Computed values

crystal	symmetry	system	method	remark	result
Ga23Sn6IrO48	P1	-	r2SCANh	-	calculated fundamental gap including spin–orbit effects 1.06 eV; crystal density 6.05 g/cc; energy above the convex hull of competing phases 22 meV atom⁻¹
AuZnAl4	P4/mmm	-	r2SCAN	-	calculated fundamental gap including spin–orbit effects 0.00 eV
BiOTeSe2	P4/nmm	-	HSE06	-	calculated fundamental gap including spin–orbit effects 0.00 eV
Hf3Ir7Si4	C2/m	-	r2SCAN	-	calculated fundamental gap including spin–orbit effects 0.00 eV
WRuIr2	Ama2	-	r2SCAN	-	calculated fundamental gap including spin–orbit effects 0.00 eV
Ni2InSn	Pmm2	-	r2SCAN	-	calculated fundamental gap including spin–orbit effects 0.00 eV
Ag11AuV12F72	P2/m	-	HSE06	-	calculated fundamental gap including spin–orbit effects 1.44 eV
YScTeSe	R3m	-	HSE06	-	calculated fundamental gap including spin–orbit effects 0.00 eV
V5Rh4Ir	P4/mmm	-	r2SCAN	-	calculated fundamental gap including spin–orbit effects 0.00 eV
Hf2Ni9Cu	P4/mmm	-	r2SCAN	-	calculated fundamental gap including spin–orbit effects 0.00 eV
Ca2Pd2Au3	C2/m	-	r2SCAN	-	calculated fundamental gap including spin–orbit effects 0.00 eV
MoOI2	C2/m	-	r2SCAN+U+rVV10	-	calculated fundamental gap including spin–orbit effects 0.00 eV
La6Co2Bi	Immm	-	r2SCAN	-	calculated fundamental gap including spin–orbit effects 0.00 eV
La6InBi	P4/mmm	-	r2SCAN	-	calculated fundamental gap including spin–orbit effects 0.00 eV
Ti4FePt5	P4/mmm	-	r2SCAN	-	calculated fundamental gap including spin–orbit effects 0.00 eV
Sn0.738S0.262O2	P42/mnm	random alloy	HSE06	The cell didn't keep the structure that is given, since its atoms lie 0.29 Å (rms) from their sites, so its values are those of a distorted form; Its mixing energy is beyond any such alloy's, so the calculation probably failed	calculated fundamental gap including spin–orbit effects 2.27 eV